DFT results

CrB-type CoY was studied in rev-vdW-DF2, where its cell volume (8 atoms) equals 155.7 Å³.
the rhenium cobalt boride Re$_{4}$Co$_{3}$B$_{4}$ (space group #127) was studied in PBE, where its cell volume V (22 atoms) equals 223.5 Å³.
Within PET-OMat-S (machine-learned potential), ferroelectric orthorhombic ZrO$_{2}$ is found to have a unit-cell volume of 139.1 Å³ and a number of formula units Z of 4.
Within PBE, intermetallic Mg$_{4}$Pr$_{5}$Mn$_{2}$ (space group #55) is found to have a unit-cell volume of 607.2 Å³ and a number of atoms in the cell of 22.
the barium strontium indium oxide Ba$_{2}$SrIn$_{2}$O$_{6}$ (space group #139) was studied in r2SCAN, where its unit-cell volume equals 365.2 Å³ and its number of atoms in the cell equals 22.
Within MACE-MPA-0 (machine-learned potential), the cadmium gallium tin oxide CdGa$_{2}$SnO$_{6}$ (space group #15) is found to have a unit cell volume (40 atoms) of 575.8 Å³.
Within PBE, FeAu7 (space group Im-3m) is found to have a volume of the conventional unit cell (Z = 2) of 279.0 Å³.
Within r2SCAN, SnGeSi (space group #8) is found to have a unit-cell volume of 612.3 Å³ and a number of atoms in the cell of 24.
Within PBE, intermetallic LuMnIn$_{2}$Ga$_{2}$ (space group #63) is found to have a volume of the unit cell (Z = 4) of 504.7 Å³.
the lanthanum magnesium copper silicide LaMgCu$_{2}$Si$_{2}$ (space group #164) was studied in r2SCAN, where its cell volume V equals 106.5 Å³ and its number of atoms in the cell equals 6.
CuAcOTe (space group #129) was studied in PBEsol, where its unit cell volume equals 167.2 Å³ and its number of atoms in the cell equals 8.
the gallium yttrium nitride GaY$_{3}$N$_{4}$ (space group #44) was studied in r2SCAN, where its cell volume (Z = 2) equals 255.3 Å³.